First-principles data

With r2SCAN, we obtain for MgRhSn3 (space group C2/m) a principal component of the electric field gradient at the magnesium site of 2.29 ×10²¹ V/m², a (V_xx − V_yy)/V_zz at the Mg site of 0.66, an abs(C_Q) for Mg of 11.0 MHz, a highest NQR transition frequency for Mg of 3.08 MHz, a principal component of the electric field gradient at the rhodium site of 1.77 ×10²¹ V/m² and a (V_xx − V_yy)/V_zz at the Rh site of 0.89. With r2SCAN, we obtain for intermetallic PdAgAuBi (space group #216) a Pd 4d PDOS at E_F (states/eV/Pd atom) of 0.16, an Ag 4d PDOS at E_F (states/eV/Ag atom) of 0.035, an Au 5d PDOS at E_F (states/eV/Au atom) of 0.055, a Bi 6s PDOS at E_F (states/eV/Bi atom) of 0.006 and a Bi 6p PDOS at E_F (states/eV/Bi atom) of 0.37. With r2SCAN, we obtain for AgBi2SbO6 (space group R3) a mean Ag Bader volume of 18.7 Å³, a mean Bi Bader volume of 18.7 Å³, a mean Sb Bader volume of 9.5 Å³ and a mean O Bader volume of 13.6 Å³. With r2SCAN, we obtain for F7 La1 Si1 (space group #11) a mass per unit volume of 4.13 g/cc. With r²SCAN+rVV10, we obtain for the 193Ir Mössbauer spectrum of IrTe6I3 (space group R-3c) an iridium isomer shift referenced to metallic iridium of -0.97 mm/s. Calculations on thallium beryllium tin selenide (Tl2BeSnSe4) (space group #82) with r²SCAN+rVV10 yield an energy above the hull (EAH) of 59 meV atom⁻¹, a cohesive energy per atom of 3.40 eV per atom, a mass per unit volume of 6.48 g/cc and an energy of formation including the spin-orbit interaction of -0.499 eV per atom. Calculations on Cl4 F2 K2 Re1 (space group #139) with r²SCAN+rVV10 yield a 2p orbital population per F atom (occupied states) of 5.6 and a band center ε_2p − E_VBM of occupied F states of -4.57 eV. Calculations on Ne in an interstitial position (Ne(i)) in stannite Cu2HgSnS4 with the study of a defect (r²SCAN, against HSE06's band edges) yield an E_form (mid-gap Fermi level, growth conditions favoring the defect) of 1.52 eV and a formation energy of the interstitial with the Fermi level at midgap, referenced to the pure element of 1.52 eV. Calculations on the (100) surface of Ca2PtO4 (space group Pbam) (5.7 Å film) with PBEsol yield a surface energy σ of 1.82 J/m². Calculations on a substitutional N impurity at the O site (NO) in rubidium niobium oxide (RbNbO3) (space group #99) (Wyckoff position 2c at (0.5, 0, 0.6)) with HSE06 yield a trap level E_t − E_v (0/1-) of 1.52 eV and a trap depth E_c − E_t (0/1-) of 1.54 eV. Calculations on Bi1 In2 P1 (space group #160) with HSE03 yield a calculated bandgap energy of 0.00 eV. With PBEsol, we obtain for HfTi3Si2C6 (space group P3m1) an enthalpy of formation of -0.10 eV per atom. With r2SCAN, we obtain for Ca3PaN4 (space group P2/c) a Pa magnetic moment of 0.10 Bohr magnetons. Calculations on YScAlN3 (space group P3m1) (+1% uniaxial strain along [0001]) with HSE06 yield a calculated minimum vertical band gap of 2.544 eV. Calculations on potassium sulfide (K2S3) (space group #36) with r²SCAN+rVV10 yield an effective mass of electrons along the crystallographic a axis of 0.30 m0, a m_e* along c of 0.70 m0 and an electron m* (∥ b) of 4.8 m0. With r2SCAN, we obtain for a (031) slab of potassium thallium bismuth fluoride (KTlBiF6) (space group #47) a surface energy σ of 0.25 J/m². Calculations on calcium lanthanum silicide (Ca2LaSi6) (space group #191) with r2SCAN yield a plasma frequency of 5.16 eV, a Fermi-surface rms average of v_F of 6.51 ×10⁵ m/s, a product of electrical resistivity ρ and carrier mean free path λ of 12.9 ×10⁻¹⁶ Ω m², a minimum plasma frequency of 3.30 eV, a plasma frequency along the direction where it is highest of 5.87 eV and a resistivity scaling figure of merit ρλ for the best axis of 10.2 ×10⁻¹⁶ Ω m². With HSE06 + SOC, we obtain for electrons in Mg(H2PO4)2·2H2O (space group P21/c) a maximum PF/τ at room temperature of 3.0 ×10¹⁰ W/(m K² s), a maximum PF/τ at 600 K of 8.2 ×10¹⁰ W/(m K² s) and a maximum PF/τ at 900 K of 15 ×10¹⁰ W/(m K² s). With r2SCAN, we obtain for intermetallic Ti3Zn (space group #221) an interband part of Im ε(ω) at a photon energy of 0.5 eV of 72, an interband part of Im ε(ω) at a photon energy of 0.75 eV of 55, an interband part of Im ε(ω) at a photon energy of 1 eV of 44, an interband part of Im ε(ω) at a photon energy of 1.25 eV of 40, an interband part of Im ε(ω) at a photon energy of 1.5 eV of 33 and an interband part of Im ε(ω) at a photon energy of 2 eV of 20. With PBEsol, we obtain for As2 Cd1 P2 Sn1 Sr4 (space group #6) a wavenumber of the lowest-lying optical phonon at the Brillouin zone centre (negative if imaginary) of 38.77 cm^-1. With r²SCAN+rVV10, we obtain for the Mn_Te–Te_Mn double antisite in pyrite-type MnTe2 (space group #205) (charge: 0) (remark: ends as another defect, in which an exchanged atom lies far from the site that it was given) a formation energy of a close antisite pair of 3.98 eV. Calculations on vanadium iron arsenide (V3FeAs4) (space group #6) with r2SCAN yield a shear modulus of 66.2 GPa, a Young's modulus of elasticity of 162 GPa, a Poisson's ratio (μ) of 0.22, a mass per unit volume of 6.61 g/cc, a bulk modulus of 96.6 GPa and an A_U of 1.3. Calculations on Li2PrIrH8 (space group P-3m1) with r2SCAN yield a DOS effective mass m_d* of the conduction band of 1.3 m0, an effective conduction band density of states (300 K) of 3.9e+19 cm⁻³, an energy offset of the second conduction band from the first of 1.29 eV, a m_h of 0.35 m0, a hole density-of-states effective mass of 0.68 m0 and a valence band effective density of states N_v at room temperature of 1.4e+19 cm⁻³. Calculations on Cs2LuP2S7 (space group C2) with HSE06 yield a calculated bandgap energy of 3.33 eV.